Calculated properties

According to r2SCAN, SnPdBa2 in Pmmn, No. 59 has a density of 5.78 g/cc, an atomization energy per atom of 3.57 eV per atom and a density of states at the Fermi level of 0.299 per eV per atom.
At the r2SCAN level, LaCo2Cu3 in P6/mmm shows a density of 8.20 g/cc, an energy above the convex hull of competing phases of 32 meV/atom, an atomization energy per atom of 4.26 eV per atom and a density of states at the Fermi level of 0.47 per eV per atom.
According to r2SCAN+rVV10, half-Heusler InLiSi has a density of 4.15 g/cc, an energy above the convex hull of competing phases of 39 meV/atom and an atomization energy per atom of 3.23 eV per atom.
According to r2SCAN+rVV10, non-crystalline Te-Se-Sb (32 at.% Se and 21 at.% Sb, balance Te) (remark: a learned potential made the glass) has a density of 5.470 g/cc, an E of 18.953 GPa, a mean coordination of 2.417, an avg. bond length of 2.731 Å and an energy of formation ΔE_f of -0.018 eV per atom.
At the r2SCAN level, Ac2BeO4 in P21/c shows a density of 9.10 g/cc, an energy above the convex hull of competing phases of 3 meV/atom and an atomization energy per atom of 6.59 eV per atom.
At the PBEsol level, ordered Cs0.25Li0.75Br in Pm-3m, No. 221 shows a density of 3.163 g/cc, an average nearest-neighbor distance of 3.144 Å, a cell length a of 6.287 Å, an average distance between Li and its 6 nearest neighbours of 3.144 Å and an average distance between Cs and its 6 nearest neighbours of 3.144 Å.
At the r2SCAN level, YScMg6 in Fm-3m shows a density of 2.40 g/cc, an atomization energy per atom of 2.34 eV per atom and a density of states at the Fermi level of 0.862 per eV per atom.
According to r2SCAN, AlIr4Ta3 in P4/mmm, No. 123 has a density of 18.25 g/cc, an energy above the convex hull of competing phases of 6 meV/atom, an atomization energy per atom of 7.77 eV per atom and a density of states at the Fermi level of 0.57 per eV per atom.
At the PBEsol level, Cu2Nb in Immm, No. 71 shows a density of 9.039 g/cc, an average nearest-neighbor distance of 2.601 Å, a cell length a of 2.601 Å, a b-axis lattice constant of 3.938 Å, a lattice parameter c of 7.893 Å and a ⟨d⟩ from the Nb site to its 12 NNs of 2.677 Å.
At the r2SCAN+rVV10 level, Ga3AsS3 in P63mc, No. 186 shows a density of 4.15 g/cc, an energy above the convex hull of competing phases of 32 meV/atom and an atomization energy per atom of 3.73 eV per atom.
At the r2SCAN level, ThScNi in Ima2 shows a density of 8.65 g/cc, an energy above the convex hull of competing phases of 93 meV/atom, an atomization energy per atom of 5.09 eV per atom and a density of states at the Fermi level of 0.90 per eV per atom.
According to r2SCAN+rVV10, Au2O3Se3S in C2/m, No. 12 has a density of 6.91 g/cc, an energy above the convex hull of competing phases of -10 meV/atom and an atomization energy per atom of 3.61 eV per atom.
According to r2SCAN, V2SrO5 in Pmmn, No. 59 has a density of 4.21 g/cc, an energy above the convex hull of competing phases of 5 meV/atom and an atomization energy per atom of 6.07 eV per atom.
At the r2SCAN+rVV10 level, amorphous Hf61Ti17Nb12Ta10 oxide (remark: a learned potential made the glass) shows a density of 7.811 g/cc, an E of 138.206 GPa, a mean cation coordination number of 6.187, an avg. bond length of 2.055 Å and an energy of formation ΔE_f of -3.470 eV per atom.
At the r2SCAN+rVV10 level, PtSnS2 in Pc shows a density of 7.35 g/cc, an energy above the convex hull of competing phases of 124 meV/atom and an atomization energy per atom of 4.41 eV per atom.
According to r2SCAN, a-Cu-Zr (33 at.% Zr, balance Cu) (remark: a learned potential made the glass) has a density of 7.854 g/cc and an energy of formation ΔE_f of -0.066 eV per atom.
At the PBEsol level, Sc2Ti13Re4Os2B18 in Cmmm shows a density of 8.26 g/cc, an energy above the convex hull of competing phases of 53 meV/atom and a density of states at the Fermi level of 0.32 per eV per atom.
According to r2SCAN, WCu2La4O8Se2 in Ccce, No. 68 has a density of 6.83 g/cc, an energy above the convex hull of competing phases of 9 meV/atom and an atomization energy per atom of 6.26 eV per atom.
According to r2SCAN+rVV10, MgBa3O in Pm-3m, No. 221 has a density of 4.35 g/cc.
At the r2SCAN level, Zr3Ta3NiGe2 in P-62m shows a density of 10.51 g/cc, an average nearest-neighbor distance of 2.684 Å, a cell length a of 7.324 Å, a lattice parameter c of 3.470 Å, an average distance between Zr and its 2 nearest neighbours of 2.543 Å and an average distance between Ta and its 2 nearest neighbours of 2.809 Å.
According to r2SCAN+rVV10, In2CuAgTe2Se2 in C2, No. 5 has a density of 5.91 g/cc, an energy above the convex hull of competing phases of 26 meV/atom and an atomization energy per atom of 3.28 eV per atom.
According to a learned potential, non-crystalline strontium silicon tantalum oxide (Si/(Sr+Si+Ta) = 0.38, Ta/(Sr+Si+Ta) = 0.12) has a density of 4.280 g/cc, a number density of 65.236 atoms/nm³ and a mean cation coordination number of 5.706.
According to r2SCAN+rVV10, C10H12FeN6O2PdS4 in P-1, No. 2 has a density of 2.04 g/cc.
At the r2SCAN level, Al5Cu in P4/mmm, No. 123 shows a density of 3.65 g/cc, an energy above the convex hull of competing phases of 50 meV/atom, an atomization energy per atom of 3.70 eV per atom and a density of states at the Fermi level of 0.35 per eV per atom.
At the r2SCAN level, BaCaCuAl in R3m shows a density of 3.300 g/cc, an average nearest-neighbor distance of 2.911 Å, a cell length a of 4.412 Å, a lattice parameter c of 23.99 Å and a ⟨d⟩ from the Al site to its 3 NNs of 2.548 Å.
At the r2SCAN level, PdRh2Ir4Cr in P-4m2, No. 115 shows a density of 16.79 g/cc, an average nearest-neighbor distance of 2.678 Å, an average distance between Rh and its 12 nearest neighbours of 2.706 Å and an average distance between Ir and its 12 nearest neighbours of 2.706 Å.
At the r2SCAN level, GaTi14Sn4RuO40 in P-1 shows a density of 5.02 g/cc, an energy above the convex hull of competing phases of 33 meV/atom and an atomization energy per atom of 6.17 eV per atom.
At the r2SCAN level, D019 YAl3 in P63/mmc shows a density of 3.59 g/cc, an energy above the convex hull of competing phases of -27 meV/atom, an atomization energy per atom of 4.19 eV per atom and a density of states at the Fermi level of 0.34 per eV per atom. In experiments on YAl3 (phase not stated), the density is 3.613 g/cm³ (X-ray density).
At the r2SCAN level, In3Sr2N2 in P21/m, No. 11 shows a density of 5.87 g/cc, an energy above the convex hull of competing phases of 32 meV/atom, an atomization energy per atom of 3.45 eV per atom and a density of states at the Fermi level of 0.05 per eV per atom.
According to r2SCAN, a-Zr-La-Mg-W (28 at.% La, 28 at.% Mg and 15 at.% W, balance Zr) (remark: a learned potential made the glass) has a density of 6.333 g/cc, a mean coordination of 12.157, an avg. bond length of 3.326 Å and an energy of formation ΔE_f of 0.193 eV per atom.
At the r2SCAN+rVV10 level, ordered Cd0.2Zn0.8Se in I-4m2, No. 119 shows a density of 5.43 g/cc, an energy above the convex hull of competing phases of 9 meV/atom and an atomization energy per atom of 2.96 eV per atom.
According to r2SCAN, Bi2NiTi4 in I4/mcm, No. 140 has a density of 8.16 g/cc.